r2SCAN predicts that TlLiTeS3 (Cmcm) has a main component V_zz of the EFG tensor at Li of -0.06 ×10²¹ V/m², a η_Q(Li) of 0.74, an unsigned quadrupole coupling constant (QCC) of Li of 0.062 MHz, a highest ν_NQR(Li) of 0.034 MHz, a main component V_zz of the EFG tensor at Tl of 6.56 ×10²¹ V/m² and a η_Q(Tl) of 0.75.
r2SCAN predicts that ZrPd6Pt2 (C2/m) has a main component V_zz of the EFG tensor at Zr of 3.37 ×10²¹ V/m², a η_Q(Zr) of 0.07, an unsigned quadrupole coupling constant (QCC) of Zr of 14.3 MHz and a highest ν_NQR(Zr) of 4.30 MHz.
r2SCAN predicts that MnS2 (Fd-3m) has a main component V_zz of the EFG tensor at Mn of -0.59 ×10²¹ V/m², a η_Q(Mn) of 0.00, an unsigned quadrupole coupling constant (QCC) of Mn of 4.73 MHz, a highest ν_NQR(Mn) of 1.42 MHz, a main component V_zz of the EFG tensor at S of -2.28 ×10²¹ V/m² and a η_Q(S) of 0.00.
r2SCAN gives RaBPO5 (P3221) a main component V_zz of the EFG tensor at Ra of -23.3 ×10²¹ V/m², a η_Q(Ra) of 0.13, a main component V_zz of the EFG tensor at B of -0.85 ×10²¹ V/m², a η_Q(B) of 0.62, an unsigned quadrupole coupling constant (QCC) of B of 0.838 MHz and a highest ν_NQR(B) of 0.445 MHz.
r2SCAN predicts that ordered Sr3In0.5Ga0.5 (I4/mmm) has a main component V_zz of the EFG tensor at Ga of -2.21 ×10²¹ V/m² and a η_Q(Ga) of 0.00.
r2SCAN predicts that VHfP (Pnma) has a main component V_zz of the EFG tensor at Hf of 4.45 ×10²¹ V/m², a η_Q(Hf) of 0.98, an unsigned quadrupole coupling constant (QCC) of Hf of 363 MHz, a highest ν_NQR(Hf) of 69.7 MHz, a main component V_zz of the EFG tensor at V of -2.93 ×10²¹ V/m² and a η_Q(V) of 0.06.
r²SCAN+rVV10 gives Cs4KAt5 (I4/mmm) a main component V_zz of the EFG tensor at K of -0.62 ×10²¹ V/m², a η_Q(K) of 0.00, an unsigned quadrupole coupling constant (QCC) of K of 0.898 MHz and a highest ν_NQR(K) of 0.449 MHz.
r2SCAN predicts that PdPtCu14 (Amm2) has a main component V_zz of the EFG tensor at Pd of -6.60 ×10²¹ V/m², a η_Q(Pd) of 0.13, an unsigned quadrupole coupling constant (QCC) of Pd of 105 MHz and a highest ν_NQR(Pd) of 31.5 MHz.
r²SCAN+U predicts that Mn2KFr2F7 (I4/mmm) has a main component V_zz of the EFG tensor at Fr of 7.80 ×10²¹ V/m², a η_Q(Fr) of 0.00, a main component V_zz of the EFG tensor at K of 0.038 ×10²¹ V/m², a η_Q(K) of 0.05, an unsigned quadrupole coupling constant (QCC) of K of 0.056 MHz and a highest ν_NQR(K) of 0.028 MHz.
r2SCAN gives pyrochlore Sn2Nd2O7 a main component V_zz of the EFG tensor at Sn of 6.83 ×10²¹ V/m² and a η_Q(Sn) of 0.00.
r²SCAN+rVV10 gives Na2LiTaSe4 (P-42m) a main component V_zz of the EFG tensor at Se of 1.14 ×10²¹ V/m² and a η_Q(Se) of 0.18.
r2SCAN gives Cu3PdTi8 (P4/mmm) a main component V_zz of the EFG tensor at Pd of -2.55 ×10²¹ V/m², a η_Q(Pd) of 0.00, an unsigned quadrupole coupling constant (QCC) of Pd of 40.6 MHz and a highest ν_NQR(Pd) of 12.2 MHz.
r2SCAN gives α-ZnLi2GeS4 a main component V_zz of the EFG tensor at Zn of -0.99 ×10²¹ V/m², a η_Q(Zn) of 0.59, an unsigned quadrupole coupling constant (QCC) of Zn of 2.93 MHz, a highest ν_NQR(Zn) of 0.829 MHz, a main component V_zz of the EFG tensor at Ge of 0.64 ×10²¹ V/m² and a η_Q(Ge) of 0.93.
r²SCAN+U gives URb2Br5 (Pnma) a main component V_zz of the EFG tensor at Rb of 1.64 ×10²¹ V/m², a η_Q(Rb) of 0.99, an unsigned quadrupole coupling constant (QCC) of Rb of 5.31 MHz and a highest ν_NQR(Rb) of 3.06 MHz.
r²SCAN+rVV10 gives C16H13N3O6S (P-1) a main component V_zz of the EFG tensor at S of 6.00 ×10²¹ V/m², a η_Q(S) of 0.18, an unsigned quadrupole coupling constant (QCC) of S of 10.1 MHz and a highest ν_NQR(S) of 5.06 MHz.
r²SCAN+rVV10 gives C4H4Br2O2 (Pbca) a main component V_zz of the EFG tensor at O of -18.4 ×10²¹ V/m², a η_Q(O) of 0.44, an unsigned quadrupole coupling constant (QCC) of O of 11.4 MHz, a highest ν_NQR(O) of 3.30 MHz, a main component V_zz of the EFG tensor at Br of 76.4 ×10²¹ V/m² and a η_Q(Br) of 0.02.